DFT results

r2SCAN+rVV10 predicts that Rb5Ag3Cr4O16 (rubidium silver chromium oxide) in P-3m1 has a magnetic moment of 0.00 μB per formula unit.
r2SCAN+U+rVV10 predicts that Zr4VO8 (zirconium vanadium oxide) in C2 has a total magnetization of 0.00 μB per formula unit.
r2SCAN gives Mn2HfWO8 (manganese hafnium tungsten oxide) in Cmmm (remark: other calculations of this phase find no net moment) a total magnetization of 8.00 μB per formula unit.
r2SCAN predicts that Mn4Fe5Co6Si5 (manganese iron cobalt silicide) in I-4 has a magnetic moment per formula unit of 22.01 μB.
r2SCAN+rVV10 gives (H3O)Br·H2O in Pmc21 a total spin moment per formula unit of 0.00 μB.
r2SCAN+U predicts that HoCrTeO6 in P-31c (remark: 4f moments left out) has a magnetic moment of 0.00 μB/formula unit.
PBE gives MnMoS4 (manganese molybdenum sulfide) in I-4 a net magnetic moment of 0.00 μB per formula unit.
HISS gives SrLaVO4 (strontium lanthanum vanadium oxide) in Cmcm (remark: another spin order may be lower) a magnetic moment per formula unit of 2.00 μB.
r2SCAN+U gives GdTiMoO6 (gadolinium titanium molybdenum oxide) in Pmc21 (remark: the magnetic order is undecided) a total magnetic moment of 0.00 μB/formula unit.
r2SCAN+rVV10 predicts that Au2ReCl6 (gold rhenium chloride) in P2/c has a net moment per formula unit of 0.00 μB.
HSE06 predicts that YAg16In7B8S32 in I-4 has a total spin moment of 0.00 μB/formula unit.
r2SCAN predicts that Rb2SnF6 in P-3m1 has a total spin moment of 0.00 μB per formula unit.
PBEsol predicts that AgNb3Ru3Te8 (silver niobium ruthenium telluride) in R3 has a total spin moment per formula unit of 0.00 μB.
HSE06 gives Mn2Ag2AsS6 in C2 (remark: doubtful: the cells may differ in a second way, such as a distortion that only some of them made, so their differences needn't come from the stated change; another spin order may be lower) a net magnetic moment of 7.00 μB per formula unit.
r2SCAN gives La5P2S3 in I4/mmm a magnetic moment of 0.00 μB per formula unit.
PBEsol gives LuNiF6 (lutetium nickel fluoride) in R-3 (remark: another spin order may be lower) a total magnetic moment per formula unit of 1.00 μB.